Calculated properties

With DFT (r2SCAN), we obtain for a dilute Ge solute in W5Si3 in I4/mcm (remark: it replaces Si; with a chemical potential of -0.47 eV for the replaced atom) a solution enthalpy referenced to the pure solute element of 0.52 eV.

Calculations on BaNiPu2N4 in Cmcm with DFT (r2SCAN) yield a V/N of 15.1 Å^3/atom.

With a hydrogen-like model (on r2SCAN+rVV10's band mass), we obtain for the point defect S_Cl in Cs2Sn2ICl5 in Amm2 (remark: a hydrogen-like estimate) a deepest defect level measured from the nearest band edge of 0.00 eV and a dopant acceptor level above the VBM of 0.00 eV.

Calculations on neptunium disilicide in C2/c (+2% equibiaxial strain in (010)) with N12 yield a net spin moment of 0.00 Bohr magnetons per atom.

With DFT (PBEsol), we obtain for a (100) film of Ti5Sn (about 8 Å thick, with Hf for the outermost Ti) a density of electronic states g(E) within roughly 0.2 eV on either side of the Fermi level of 1.116 states/eV per atom.

With DFT (r2SCAN), we obtain for Ta5Zn in P-62m a lowest optical phonon frequency at Γ (imaginary shown as negative) of -65.58 cm^-1.

With DFT (r2SCAN), we obtain for Ti6N in P-31c a V/N of 15.4 Å^3/atom.

With r2SCAN+rVV10, we obtain for Pa2SeCl8 in C2/m an enthalpy of formation of -2.00 eV/atom.

With DFT (r2SCAN), we obtain for holmium phosphate in I4_1/amd an αh of 5.50, a hole polaron binding energy of 408 meV and an averaged LO-phonon energy ELO of 67 meV.

With r2SCAN+rVV10, we obtain for TeO2(110) on top of CaGeN2(110) an ideal work of separation of 1.97 J/m^2, a minimum atom–atom distance between film and substrate of 1.89 Å and an interface dipole Δ of -0.0606 eV.

Calculations on Re(0001) on top of Lu2Sn2O7(110) with r2SCAN+rVV10 yield a minimum atom–atom distance between film and substrate of 2.07 Å and an interface dipole Δ of 1.34 eV.

Calculations on Fe7GaAl4 in Cm with DFT (r2SCAN) yield a computed band gap Eg of 0.00 eV.